First-principles data

Cd₂HgSeTe₂ (P3m1)
functional: GGA-PBEsol
lowest optical phonon at the zone centre (negative if imaginary): 22.09 cm⁻¹
mean lattice thermal conductivity at 300 K: 1.889 W/(m K)
lattice thermal conductivity across the c axis at 300 K: 1.980 W/(m K)
lattice thermal conductivity along the c axis at 300 K: 1.707 W/(m K)
mean lattice thermal conductivity at 300 K with a single isotope of each element: 1.900 W/(m K)

CoMn₃Sn₄ (P4/mmm)
functional: MACE-MPA-0 (machine-learned potential)
remark: doubtful: it relaxed to a cell whose proportions differ from the given one's by over 8%
lowest optical phonon at the zone centre (negative if imaginary): 12.33 cm⁻¹

InSbCl6 (P312)
functional: BEEF-vdW
lowest optical phonon at the zone centre (negative if imaginary): 41.32 cm⁻¹

AgCu₄Pt₄Ti (Pmmm), (100) in-plane biaxial strain of -4.5%
functional: CHGNet 0.3.0 (machine-learned potential)
lowest optical phonon at the zone centre (negative if imaginary): 27.25 cm⁻¹

Ca₂Cl₂S (P3̄m1)
functional: PET-OMAD-S+D3(BJ) (machine-learned potential)
lowest optical phonon at the zone centre (negative if imaginary): 98.43 cm⁻¹
mean lattice thermal conductivity at 300 K: 5.264 W/(m K)
lattice thermal conductivity across the c axis at 300 K: 6.983 W/(m K)
lattice thermal conductivity along the c axis at 300 K: 1.827 W/(m K)
mean lattice thermal conductivity at 300 K with a single isotope of each element: 5.377 W/(m K)

hafnium silicon selenide (HfSiSe) (P4/nmm), (100) in-plane biaxial strain of +2%
functional: r²SCAN
lowest optical phonon at the zone centre (negative if imaginary): 87.48 cm⁻¹

ordered SnS₀.₂₅Se₀.₅Te₀.₂₅ (P4/mmm)
functional: SevenNet-l3i5 (machine-learned potential)
lowest optical phonon at the zone centre (negative if imaginary): -88.12 cm⁻¹

strontium dioxide (SrO₂) (Cmcm), [100] axis strained by -3%, remaining dimensions unchanged
functional: r²SCAN
lowest optical phonon at the zone centre (negative if imaginary): 81.62 cm⁻¹
mean electronic relative permittivity: 2.701
long-wavelength refractive index (mean over directions): 1.644

C9H7As3 (P-1)
functional: r2SCAN+D3(BJ)
lowest optical phonon at the zone centre (negative if imaginary): 24.80 cm⁻¹

In2AlNAs2 (P3m1)
functional: r²SCAN
lowest optical phonon at the zone centre (negative if imaginary): 39.70 cm⁻¹

B₂NP (I4̄2d)
functional: GGA-PBEsol
lowest optical phonon at the zone centre (negative if imaginary): 391.4 cm⁻¹
mean electronic relative permittivity: 7.835
long-wavelength refractive index (mean over directions): 2.799
birefringence (extraordinary less ordinary index): -0.007

BaBeCaSb₂ (Cmc2₁), external pressure of 0.5 GPa
functional: r²SCAN
lowest optical phonon at the zone centre (negative if imaginary): 54.65 cm⁻¹

HfS₄Se₂Sn₂ (Cm), biaxially strained by +2.4% in the (001) plane, cell otherwise fixed
functional: rVV10
lowest optical phonon at the zone centre (negative if imaginary): 41.12 cm⁻¹

Ga₅InSSe₅ (Cm)
functional: HSE06+D3(BJ)
lowest optical phonon at the zone centre (negative if imaginary): 56.18 cm⁻¹

NbPt₂ (P6/mmm), external pressure of 12 GPa
functional: PET-OMAD-S (machine-learned potential)
lowest optical phonon at the zone centre (negative if imaginary): 75.90 cm⁻¹

ordered Cd₀.₅Zn₀.₅S₀.₇₅Te₀.₂₅ (R3m), (0001) in-plane biaxial strain of -1%
functional: GGA-PBEsol
lowest optical phonon at the zone centre (negative if imaginary): 21.51 cm⁻¹